Crystal, Space group, Functional, Result
hexagonal Cs5LiAs2, No. 194, r²SCAN+rVV10, electron DOS mass m_de 0.26 m_e; N_c at room temperature 3.3e+18 per cm³; CB1–CB2 separation 0.57 eV; m_h 2.5 m_e; hole density-of-states effective mass 5.5 m_e; valence band effective density of states N_v at room temperature 3.2e+20 per cm³
CsKGeSe3, C2/m, r²SCAN+rVV10, electron DOS mass m_de 1.0 m_e; N_c at room temperature 2.7e+19 per cm³; CB1–CB2 separation 0.76 eV; m_h 2.4 m_e; hole density-of-states effective mass 4.4 m_e; valence band effective density of states N_v at room temperature 2.3e+20 per cm³
monoclinic K3Sc3MoO8, No. 12, r²SCAN+U, electron DOS mass m_de 5.3 m_e; N_c at room temperature 3e+20 per cm³; separation between the lowest conduction band and the next one of the same spin 0.88 eV; m_h 41 m_e; hole density-of-states effective mass 14 m_e; valence band effective density of states N_v at room temperature 1.3e+21 per cm³
Na9LaSi4S12, C2, r2SCAN meta-GGA, electron DOS mass m_de 4.5 m_e; N_c at room temperature 2.4e+20 per cm³; CB1–CB2 separation 0.15 eV; m_h 4.2 m_e; hole density-of-states effective mass 6.4 m_e; valence band effective density of states N_v at room temperature 4e+20 per cm³